## HfZr$_2$Co$_4$As$_4$ in Pm, monoclinic
r2SCAN results
plasma energy: 1.05 eV
rms electron group velocity at E$_F$: 1.35 ×10⁵ m/s
ρ$_{0λ}$ product: 69.0 ×10⁻¹⁶ Ω m²
minimum unscreened plasma frequency: 0.53 eV
Drude plasma energy (maximum over directions): 1.40 eV
product of bulk resistivity and mean free path (ρ$_{0λ}$) along the optimal axis: 45.1 ×10⁻¹⁶ Ω m²